With r²SCAN (on a learned potential's structures, which DFT didn't relax again where its forces were small, with any size correction from that potential's own relaxations), we obtain for Si41C39 [P-4] (ion: Li, by: interstitial, directions: 1) a migration barrier for interstitial Li along the easiest path of 1.78 eV. With r2SCAN meta-GGA, we obtain for monoclinic barium calcium iron nitride BaCaFeN2 [#12] a rms displacement along one axis at 298 K (Ba) of 0.095 Å, a rms displacement along one axis at 298 K (Ca) of 0.097 Å, a rms displacement along one axis at 298 K (Fe) of 0.090 Å and a rms displacement along one axis at 298 K (N) of 0.102 Å. Calculations on orthorhombic nickel vanadium sulfide Ni3V2S8 [#55] with r2SCAN meta-GGA yield an energy above hull of 0.0 meV/atom, a cohesive energy of 4.37 eV/atom and a density of 3.93 g/cm³. Calculations on orthorhombic GeC [#44] with PET-MAD-S 1.6 (machine-learned potential) yield a lowest optical phonon at the zone centre (negative if imaginary) of 173.8 cm⁻¹. In the lab, BeSiN2 (Pna21) shows a density of 3.24 g/cm³ (298 K, X-ray). Calculations on orthorhombic BeSiN2 [Pna21] with HSE06 hybrid DFT yield a calculated least direct gap of 6.66 eV and a density of 3.26 g/cm³. With r²SCAN+U, we obtain for cubic gadolinium nickel oxide GdNi7O12 [#204] a states at the Fermi level per eV per atom of its element (Gd 5d) of 0.014, a states at the Fermi level per eV per atom of its element (Gd 4f) of 0.003, a states at the Fermi level per eV per atom of its element (Ni 3d) of 0.15 and a states at the Fermi level per eV per atom of its element (O 2p) of 0.16. With DFT (PBEsol), we obtain for rhombohedral SiAl2C [#166] a formation energy of 0.1 eV per atom. With DFT (PBEsol), we obtain for tetragonal NdZn3Pb intermetallic [#107] a shear modulus of 31 GPa and a Young's modulus of 81 GPa. Calculations on tetragonal MgNaAsO4 [#82] (at 10 GPa) with DFT (PBEsol) (remark: without LO-TO splitting) yield a highest zone-center phonon frequency of 855 cm⁻¹. Calculations on monoclinic francium magnesium hydride Fr2Mg3H8 [#12] with HSE06 hybrid DFT yield a calculated band gap of 3.3 eV. With r²SCAN + SOC, we obtain for holes in monoclinic Ba3Si2P4 [#15] (remark: The undoped crystal's own electrons and holes change the coefficient by 10 μV/K or more up to 10¹⁹ per cm³ at 900 K, and the second set's often at heavier doping and lower temperature too. Those values, of which some even have their sign reversed, hang on the gap, and on giving electrons and holes the same relaxation time. r2SCAN usually makes a gap too narrow. HSE06 gives these bands a gap of 1.24 eV) a Seebeck coefficient at 600 K (doping 1e+18 per cm³) of 668 μV/K, a Seebeck coefficient at 600 K (doping 1e+19 per cm³) of 473 μV/K, a Seebeck coefficient at 600 K (doping 1e+20 per cm³) of 278 μV/K and a Seebeck coefficient at 600 K (doping 1e+21 per cm³) of 96 μV/K. With r2SCAN meta-GGA, we obtain for orthorhombic strontium gallium oxide SrGa2O4 [#40] a mean electronic permittivity of 3.15.